DFT (LDA) predicts that β-boric oxide (remark: doubtful: it includes the strain energy of another functional's geometry) has a formation energy of -2.8 eV/atom. When B2O3 (phase not stated) is measured, the formation enthalpy is -302 kcal/mol, or -2.619 eV/atom (298 K, crystalline). r²SCAN+D3(BJ)+SOC gives Hg2ZnS3 (No. 36) a calculated band gap of 0.6 eV. rev-vdW-DF2 gives a sheet of OsOF3 (No. 63) (thickness 1 layer) a cleavage energy of 0.4 J/m2. DFT-HSE06 predicts that NaBiF6 (sodium hexafluorobismuthate) (No. 148) has a calculated band gap of 5.4 eV. r²SCAN+rVV10 gives Ba3Zn2P4 (No. 12) a mean phonon frequency (Ba) of 90 cm-1, a mean phonon frequency (Zn) of 132 cm-1 and a mean phonon frequency (P) of 224 cm-1. DFT-r2SCAN gives Ag2Au3Ga2 (No. 12) a mean interband ε2 from 800 to 2500 nm of 56. r²SCAN+rVV10 shifted to the HSE06 gap gives Tl4Y3PuSe8 (R-3m) a refractive index at long wavelengths of 2.61, an electronic permittivity of 6.79, a refractive index at 589 nm of 2.80, a birefringence at long wavelengths of 0.047, a birefringence at 589 nm of 0.042 and an onset of direct absorption at 1 per μm of 2.75 eV. DFT-r2SCAN gives V4Co5As5 (No. 82) (temp. 300 K) a lattice thermal conductivity (a) of 18 W/(m K), a lattice thermal conductivity (b) of 18 W/(m K) and a lattice thermal conductivity (c) of 19 W/(m K).